{"compound": "NH4Al(BH4)4", "space_group": "Fddd", "method": "r2SCAN+rVV10", "average phonon frequency of the N atoms [cm^-1]": 601, "average phonon frequency of the H atoms [cm^-1]": 1417, "average phonon frequency of the Al atoms [cm^-1]": 311, "average phonon frequency of the B atoms [cm^-1]": 580}
{"compound": "Nb5Zn", "space_group": "Cmmm", "method": "HSE03", "calculated Eg [eV]": 0.00}
{"compound": "SrSn2P2", "space_group": "R-3m", "method": "r2SCAN+rVV10", "average Bader charge of Sr [e]": 1.41, "average Bader charge of Sn [e]": 0.62, "average Bader charge of P [e]": -1.33}
{"compound": "V6CoSi", "space_group": "Pm-3", "method": "DFT-r2SCAN", "net magnetic moment μ [μB/atom]": 0.00}
{"compound": "La2ZnIn3", "space_group": "Fmmm", "method": "DFT-r2SCAN", "R at λ = 450 nm [%]": 48, "R at λ = 550 nm [%]": 49, "R at λ = 633 nm [%]": 56, "R at λ = 650 nm [%]": 57}
{"compound": "Zn5TeSe4", "space_group": "R3m", "method": "r2SCAN+SOC", "remark": "The undoped crystal's own electrons and holes change the coefficient by 10 μV/K or more up to 10¹⁸ per cm³ at 900 K, and the second set's often at heavier doping and lower temperature too. Those values hang on the gap, and on giving electrons and holes the same relaxation time. r2SCAN usually makes a gap too narrow. HSE06 gives these bands a gap of 1.17 eV", "undoped electrical conductivity over relaxation time along the a axis at 600 K [×10¹⁸ per Ω m s]": 0.0030, "undoped electrical conductivity over relaxation time along the a axis at 900 K [×10¹⁸ per Ω m s]": 0.048, "undoped electrical conductivity over relaxation time along the c axis at 600 K [×10¹⁸ per Ω m s]": 0.0019, "undoped electrical conductivity over relaxation time along the c axis at 900 K [×10¹⁸ per Ω m s]": 0.032}
{"compound": "VRh2Zn", "space_group": "Pmmm", "system": "(010) slab, terminated by 2 Rh over Zn", "method": "DFT-r2SCAN", "electron work function [eV]": 4.21}
{"compound": "Sc2Pd9Zn", "space_group": "P4/mmm", "method": "DFT-r2SCAN", "average volume of scandium atoms by Bader partitioning [Å³]": 9.8, "average volume of palladium atoms by Bader partitioning [Å³]": 17.0, "average volume of zinc atoms by Bader partitioning [Å³]": 11.5}
{"compound": "HfTiMnCo", "space_group": "P4mm", "method": "DFT-HSE06", "frequency of the lowest Γ-point optical mode (negative values denote imaginary frequencies) [cm^-1]": 122.6}
{"compound": "Ba3As4O", "space_group": "P21/c", "method": "r2SCAN+rVV10 shifted to the HSE06 gap", "n∞": 3.03, "ε_inf": 9.15, "index of refraction at 589 nm": 3.46, "static electronic birefringence": 0.512, "birefringence (λ = 589 nm)": 0.869, "direct absorption edge (α = 1 μm⁻¹) [eV]": 1.05}
{"compound": "TlPr(SeO4)2", "space_group": "R-3", "method": "DFT-r2SCAN", "remark": "4f levels left out", "energy above hull (E_hull) [meV/atom]": 0.0, "crystal density [g/cm3]": 5.20, "formation energy per atom including spin-orbit coupling [eV atom⁻¹]": -1.433}
{"compound": "KCaNpBr6", "space_group": "P-31c", "method": "r2SCAN+U", "Ca–Br nearest-neighbor distance [Å]": 2.90, "Np–Br nearest-neighbor distance [Å]": 2.92, "K–Br nearest-neighbor distance [Å]": 3.31}
{"compound": "Ba2CoTaO6", "space_group": "I4/mmm", "method": "r2SCAN+U", "n(Ba 5p) per atom summed over filled states": 5.9, "occupied Ba 5p band center relative to the valence band maximum [eV]": -10.20, "n(Co 3d) per atom summed over filled states": 6.8, "occupied Co 3d band center relative to the valence band maximum [eV]": -4.74, "n(Ta 5d) per atom summed over filled states": 2.4, "occupied Ta 5d band center relative to the valence band maximum [eV]": -3.35}
{"compound": "CuHg2GaTeSe2S", "space_group": "P1", "method": "DFT-r2SCAN", "mean nearest-neighbour (NN) distance of selenium for a coordination number of 4 [Å]": 2.571}
{"compound": "LaYAg2Sb4", "space_group": "P4mm", "method": "r2SCAN+rVV10", "Ag–Sb nearest-neighbor distance [Å]": 2.86, "shortest Sb–Sb distance [Å]": 3.06, "Y–Sb nearest-neighbor distance [Å]": 3.19, "La–Sb nearest-neighbor distance [Å]": 3.24}
{"compound": "Cs6UO6", "space_group": "R-3", "method": "r2SCAN+rVV10", "average volume of cesium atoms by Bader partitioning [Å³]": 34.1, "average volume of uranium atoms by Bader partitioning [Å³]": 14.5, "average volume of oxygen atoms by Bader partitioning [Å³]": 16.0}
{"compound": "EuNi2V2O8", "space_group": "R-3", "method": "r2SCAN+U", "average volume of europium atoms by Bader partitioning [Å³]": 18.5, "average volume of nickel atoms by Bader partitioning [Å³]": 8.4, "average volume of vanadium atoms by Bader partitioning [Å³]": 7.3, "average volume of oxygen atoms by Bader partitioning [Å³]": 12.8}
{"compound": "Tl2C2O4", "space_group": "P21/c", "method": "DFT-r2SCAN", "enthalpy of formation [eV atom⁻¹]": -1.13}
{"compound": "Ba6PS2At3", "space_group": "C2/m", "method": "r2SCAN+rVV10", "unscreened plasma frequency [eV]": 2.59, "RMS Fermi velocity [×10⁵ m/s]": 4.77, "product of resistivity and mean free path [×10⁻¹⁶ Ω m²]": 36.5, "lowest free-carrier plasma energy [eV]": 1.93, "max. plasma freq. [eV]": 2.90, "product of resistivity and electron mean free path along the most favourable axis [×10⁻¹⁶ Ω m²]": 29.9}
{"compound": "delafossite LaCuO2", "space_group": "R-3m", "system": "-2.4% biaxial strain in the (0001) plane", "method": "DFT-HSE06", "calculated minimum direct band gap [eV]": 4.057, "strain-induced change in total energy [meV/atom]": 12.09, "half-trace of the in-plane stress tensor (compression negative) [GPa]": -4.572}
{"compound": "RbPaBr6", "space_group": "R-3m", "method": "vdW-DF-cx", "enthalpy of formation [eV atom⁻¹]": -1.54}
{"compound": "BaNiIn", "space_group": "C2/m", "method": "DFT-r2SCAN", "unscreened plasma frequency [eV]": 3.04, "RMS Fermi velocity [×10⁵ m/s]": 4.22, "product of resistivity and mean free path [×10⁻¹⁶ Ω m²]": 24.4, "lowest free-carrier plasma energy [eV]": 1.77, "max. plasma freq. [eV]": 4.21, "product of resistivity and electron mean free path along the most favourable axis [×10⁻¹⁶ Ω m²]": 13.9}
{"compound": "Cu3VSe4", "space_group": "P-43m", "system": "interstitial Cu", "method": "r2SCAN with HSE06 band edges", "zero-phonon line for hole capture in charge state 0 [eV]": 1.09, "relaxation energy for hole capture in charge state 0 [eV]": 0.03, "free-to-bound emission peak (radiative hole capture, initial q = 0) [eV]": 1.06, "PL band width W(300 K) for hole capture by the 0 state [eV]": 0.10}
{"compound": "LiCdGaF6", "space_group": "P-31c", "method": "DFT-HSE06", "calculated direct band gap [eV]": 6.87, "calculated energy gap including spin-orbit interaction [eV]": 6.85}